Q: What does r2SCAN meta-GGA give for Pd5Pt3 (I-4m2)?
A: The ωp is 6.07 eV, the RMS Fermi velocity is 3.75 ×10⁵ m/s, the ρ·λ is 6.40 ×10⁻¹⁶ Ω m², the smallest principal plasma frequency is 5.95 eV, the ωp,max is 6.13 eV and the resistivity scaling figure of merit ρλ for the best axis is 6.10 ×10⁻¹⁶ Ω m².

Q: What does r²SCAN+rVV10 give for RbGdSe4 (P4/nbm)?
A: The calculated smallest direct gap is 1.71 eV.

Q: What does r2SCAN meta-GGA give for Hf5Si3 (P6_3/mcm) (at T = 600 K)?
A: The median phonon mean free path for heat conduction is 59 nm, the median heat-carrier speed is 2.6 km/s and the median relaxation time of heat-carrying phonons is 26 ps.

Q: What does r2SCAN meta-GGA give for Ba2Ag4In3Sn (P-4m2)?
A: The 5d-projected local density of states at the Fermi level per eV per barium atom is 0.70, the 4d-projected local density of states at the Fermi level per eV per silver atom is 0.067, the 5s-projected local density of states at the Fermi level per eV per indium atom is 0.063, the 5p-projected local density of states at the Fermi level per eV per indium atom is 0.87, the 5s-projected local density of states at the Fermi level per eV per tin atom is 0.057 and the 5p-projected local density of states at the Fermi level per eV per tin atom is 0.48.

Q: What does r²SCAN shifted to the HSE06 gap give for LaCrPuO6 (P-31c)?
A: The calculated absorption onset energy minus bandgap is 0.19 eV, the direct optical absorption onset E_onset at 10 μm⁻¹ is 2.15 eV, the direct absorption coefficient at 589 nm is 4.6 per μm and the ideal solar conversion efficiency of a 0.5 micron thick PV cell without phonon-assisted absorption is 19.5 %.

Task: estimate the r2SCAN meta-GGA result for CuAl (P2_13).
Answer: ΔHf -0.17 eV atom⁻¹
Experiment gives CuAl (η2, C2/m) a formation enthalpy of -39.9 kJ/mol, or -0.207 eV/atom.

Q: What does r²SCAN+U+rVV10 give for Na3VBr6 (C2)?
A: The average volume per atom is 27.9 A^3/atom.

Q: What does r2SCAN meta-GGA give for Mg2Se3O8 (C2/c)?
A: The average QTAIM charge of Mg is 1.78 e, the average QTAIM charge of Se is 2.09 e and the average QTAIM charge of O is -1.23 e.